First-principles data

GaAl in No. 166, -1.5% isotropic strain within the (0001) plane
functional: LAK
mean density of states in a window of roughly ±0.2 eV centred on EF: 0.362 states/eV per atom
average Fermi velocity: 15.05 10⁵ m/s

ZnAg4Mg2Ba in No. 166
functional: DFT-r2SCAN
bandwidth of hyperbolic dispersion: 0.00 eV
⟨ε2^inter⟩ (800–2500 nm): 37

AlGa3As2Sb2 in No. 25
functional: TM
average volume per atom: 25.5 Å³ per atom

B-tantalum pentoxide, silver atom occupying a tantalum lattice site (AgTa)
functional: r2SCAN with HSE06 band edges
remark: further charges may be stable
unpaired-spin count for q = +3: 1
unpaired-spin count for q = 0: 0.00
unpaired-spin count for q = -1: 1
unpaired-spin count for q = -3: 1
unpaired-spin count for q = -4: 0.00

rubidium tetrabromoaurate in No. 14, bromine vacancy (VBr), reduced coordinates (0.46, 0.7, 0.33), position 4e
functional: DD-RSH-CAM
(+/0) level relative to the valence band maximum: 1.33 eV
(+/0) level's depth below the conduction band minimum: 2.08 eV
(0/−) level relative to the valence band maximum: 2.87 eV
(0/−) level's depth below the conduction band minimum: 0.55 eV

CuRuZr4 in No. 65, biaxially strained by +1% in the (100) plane, cell otherwise fixed
functional: DFT-HSE06
mean density of states in a window of roughly ±0.2 eV centred on EF: 0.519 states/eV per atom
E_strained − E_unstrained: 3.581 meV per atom
average in-plane stress (tensile positive): 2.871 GPa

Rb6Au2H3Br in C2/m
functional: r2SCAN+rVV10
bromine electric field gradient (Vzz): 1.27 ×10²¹ V/m²
bromine electric field gradient (EFG) asymmetry parameter: 0.38
Br quadrupolar coupling constant CQ (absolute value): 9.50 MHz
Br NQR frequency ν_NQR (highest line): 4.86 MHz

Sb2Te2Se/MoO3 van der Waals heterostructure
functional: HSE06 with r2SCAN's spin-orbit shift
remark: unreliable, as it has next to no gap
theoretical band gap Eg of MoO3: 3.04 eV

C10H8Br2F2Sb2Ni in P-1, on the lattice of C10H8Br2F2Sb2Pt
functional: DFT-HSE06
largest atomic spin magnetic moment: 1.385 Bohr magnetons

AgRu3Sc4 in No. 166
functional: DFT-r2SCAN
bare plasma frequency ωpl: 4.54 eV
rms electron group velocity at EF: 5.73 ×10⁵ m/s
ρ0 × λ: 14.6 ×10⁻¹⁶ Ω m²
ħω_p,min: 4.52 eV
ħω_p (max): 4.56 eV
ρλ product along the best axis: 14.5 ×10⁻¹⁶ Ω m²

normal spinel magnesium aluminate
functional: DFT-r2SCAN
lattice contribution to the thermal conductivity at 300 K, maximized over direction (Boltzmann equation, r2SCAN functional): 35.76 W/m·K

actinium iodide in No. 194
functional: DFT-HSE06
theoretical Eg (direct): 2.95 eV

SnV in No. 191
functional: DFT-r2SCAN
formation enthalpy: -0.07 eV/atom

ScK3Br6 in No. 14
functional: r2SCAN+rVV10
average volume per atom: 32.9 Å³ per atom

NiIr3 in Imm2
functional: DFT-r2SCAN
shear modulus: 139 GPa
tensile modulus: 364 GPa
Poisson's ratio: 0.31
D_calc: 19.5 g/cm3
bulk modulus under hydrostatic loading: 323 GPa
universal anisotropy index A^U: 0.44

Al2PtMo in No. 123
functional: optB88-vdW
mean density of states in a window of roughly ±0.2 eV centred on EF: 0.724 states/eV per atom
average Fermi velocity: 3.106 10⁵ m/s

ZnSbO2Br in No. 11
functional: r2SCAN+rVV10
m*e (∥ layers): 1.2 m0
m*_DOS (electrons): 1.1 m0
conduction-band effective DOS at 300 K: 2.9e+19 cm⁻³
energy separation between the two lowest conduction bands: 0.80 eV
hole mass: 1.2 m0
in-plane hole effective mass: 1.9 m0

Na2K2SSe in No. 99
functional: DFT-HSE06
theoretical VBM–CBM gap: 3.18 eV

Pu3AlRb2O12 in No. 12
functional: r2SCAN+U
net spin moment: 0.00 μB/atom

BaSnO3(110) (Pm-3m)/MgWO4(110) (P2/c) stack
functional: r2SCAN+rVV10
work of separation per unit area: 1.39 J/m2
shortest interatomic distance across the interface: 1.90 Å
interface dipole Δ: -0.391 eV

La3Co7Pd2 in R-3m
functional: DFT-r2SCAN
bare plasma frequency ωpl: 1.65 eV
rms electron group velocity at EF: 2.46 ×10⁵ m/s
ρ0 × λ: 48.0 ×10⁻¹⁶ Ω m²
ħω_p,min: 0.77 eV
ħω_p (max): 1.94 eV
ρλ product along the best axis: 35.5 ×10⁻¹⁶ Ω m²

Cu4Pt2Co in No. 71
functional: PBEsol+DMFT
maximum PM-phase persistent d-shell moment: 1.581 Bohr magnetons
largest equal-time local magnetic moment of any d shell: 1.835 Bohr magnetons

Al3CuCo2 in No. 123
functional: DFT-r2SCAN
C11: 263 GPa
C12: 102 GPa
C13: 124 GPa
C33: 223 GPa
C44: 140 GPa
C66: 137 GPa

BaCu2Se2 in I4/mmm
functional: r2SCAN shifted to the HSE06 gap
n∞: 2.92
ion-clamped dielectric constant: 8.54
n at 589 nm: 3.26
birefringence in the long-wavelength limit: 0.015
refractive-index anisotropy at 589 nm: 0.661
lowest photon energy with direct absorption coefficient α_dir ≥ 1 μm⁻¹: 1.24 eV